When cadmium silicon phosphide chalcopyrite is calculated with a thermal average over PBEsol's bands (fitted to HSE06's, with spin-orbit coupling), the hole conductivity effective mass (HSE06 bands) is 0.463 m₀. When pyrite-type magnesium ditelluride in Pa-3, #205 is calculated with r2SCAN+rVV10 shifted to the HSE06 gap, the long-wavelength refractive index is 2.93, the electronic contribution to the dielectric constant is 8.60, the RI at 589 nm is 3.46, the photon energy hν at the 1 per micron onset of direct absorption is 2.34 eV, the calculated onset–gap separation (E_onset − E_gap) is 0.52 eV and the photon energy hν at the 10 per micron onset of direct absorption is 2.44 eV. When BeCd2Zn5Te8 in R3m is calculated with DFT (PBEsol), the electron effective mass is 0.09 m₀. When electrons in wurtzite-stannite Cu2HgGeS4 in Pmn21 is calculated with HSE06+SOC, the Seebeck coefficient at 300 K and a carrier concentration of 1e+18 cm⁻³ is -257 μV/K, the Seebeck coefficient at 300 K and a carrier concentration of 1e+19 cm⁻³ is -97 μV/K and the Seebeck coefficient at 300 K and a carrier concentration of 1e+20 cm⁻³ is -27 μV/K. We ran DFT (r2SCAN) on the (041) face of DyNi₄Si in Cmmm, #65 (spin-unpolarized) and found that its E_surf is 2.01 J/m². When Ba₃Mn₂WO₉ in P-3m1, #164 is calculated with DFT (r2SCAN), the volume magnetization μ0M is 0.48 T and the spin polarization at the Fermi level is 100 %. When SrPdCuSb2 in P4/nmm is calculated with DFT (r2SCAN), the ΔEf is -0.65 eV/atom. When Mg₇Rh₂Sn₂ in Immm, #71 is calculated with DFT (r2SCAN), the unscreened free-carrier plasma energy ħω_p is 5.01 eV, the minimum Drude plasma frequency over polarization directions is 4.65 eV, the lowest volume plasmon energy Ep is 12.89 eV, the −ε′/ε″ (633 nm) is 0.10, the solar absorptance αs (opaque) is 38 % and the luminous transmittance T_lum for a 10 nm thin film is 24 %. We ran DFT (r2SCAN) on SrLaTa₂O₃N₃ in P1, #1 and found that its conduction-band Fröhlich electron–phonon coupling constant is 1.66, its stabilisation energy of the electron polaron is 115 meV, its polaron-renormalized electron effective mass is 0.93 m₀, its Fröhlich electron-phonon coupling parameter for holes is 2.72, its hole polaron stabilization energy is 193 meV and its polaron mass for holes is 3.3 m₀. When Cu₂Zn₃ in Fdd2, #43 is calculated with DFT (r2SCAN), the unscreened free-carrier plasma energy ħω_p is 6.65 eV, the minimum Drude plasma frequency over polarization directions is 6.11 eV, the lowest volume plasmon energy Ep is 13.01 eV, the −ε′/ε″ (633 nm) is 0.40, the solar absorptance αs (opaque) is 27 % and the luminous transmittance T_lum for a 10 nm thin film is 14 %. When CaIr₂P₂ in P3₂21, #154 is calculated with HSE06+SOC, the intrinsic Seebeck coefficient along the a axis at 300 K is -296 μV/K, the intrinsic Seebeck coefficient along the a axis at 600 K is -209 μV/K, the intrinsic Seebeck coefficient along the a axis at 900 K is -174 μV/K, the intrinsic c-axis thermopower at 300 K is 323 μV/K, the intrinsic c-axis thermopower at 600 K is 137 μV/K and the intrinsic c-axis thermopower at 900 K is 61 μV/K. We ran r2SCAN+U on Cs₂RbTiF₆ in P-1, #2 and found that its Rb quadrupolar coupling constant CQ (absolute value) is 2.63 MHz, its highest NQR transition frequency for Rb is 1.42 MHz, its Vzz(Ti) is 7.69 ×10²¹ V/m², its electric field gradient asymmetry η at the titanium nucleus is 0.07, its Ti quadrupolar coupling constant CQ (absolute value) is 45.9 MHz and its highest NQR transition frequency for Ti is 9.84 MHz.